{"compound": "WMoO6", "space_group": "No. 6", "system": "2D form, 1 layer", "method": "DFT (r2SCAN)", "calculated minimum vertical band gap [eV]": 2.465}
{"compound": "LiYTe2", "space_group": "No. 141", "method": "DFT (r2SCAN)", "formation energy per atom [eV per atom]": -1.5}